Pu2OBr8 in Immm, no. 71 was studied in r²SCAN+rVV10, where its electron mass (along a) equals 4.1 m_e.

SrIn2TiF8 in P2/m was studied in r²SCAN+U+rVV10, where its electron mass (at 20° from the normal to the bc plane) equals 2.1 m_e, its electron mass (at 20° from c) equals 4.8 m_e and its electron mass (along b) equals 5.8 m_e.

Li2FeGaO4 in P2/m was studied in r²SCAN+U, where its electron mass (along b) equals 0.78 m_e.

kesterite SnZnAg2Te4 was studied in r²SCAN+rVV10, where its electron mass (in the ab plane) equals 0.091 m_e and its electron mass (along c) equals 0.081 m_e.

KCe2InBr8 in P2/m was studied in r²SCAN+U, where its electron mass (along b) equals 14 m_e.

Within r²SCAN+U, clinopyroxene LiGe2VO6 is found to have an electron mass (along b) of 16 m_e and an electron mass (at 2° from [10−1]) of 26 m_e.

Within r²SCAN+U+rVV10, CoTlSbCl6 in P312, no. 149 is found to have an electron mass (in the ab plane) of 14 m_e and an electron mass (along c) of 45 m_e.

Within r2SCAN meta-GGA, MnCe2O2S2 in C2/m, no. 12 is found to have an electron mass (along b) of 0.96 m_e, an electron mass (at 14° from the normal to the bc plane) of 2.0 m_e and an electron mass (at 14° from c) of 2.4 m_e.